Computed values

## B1 N1 O1 Sr1 in #14
DFT-r2SCAN results
C_v(50 K): 11.6 J/(mol K)
C_v(100 K): 29.6 J/(mol K)
C_v(200 K): 50.0 J/(mol K)
C_v(298 K): 63.2 J/(mol K)
C_v(600 K): 84.4 J/(mol K)
C_v(1000 K): 93.2 J/(mol K)

## As1 Ba1 Ca1 Mg1 P1 in #36
r2SCAN+rVV10 results
C_v(50 K): 36.0 J/(mol K)
C_v(100 K): 77.5 J/(mol K)
C_v(200 K): 108.0 J/(mol K)
C_v(298 K): 116.5 J/(mol K)
C_v(600 K): 122.5 J/(mol K)
C_v(1000 K): 124.0 J/(mol K)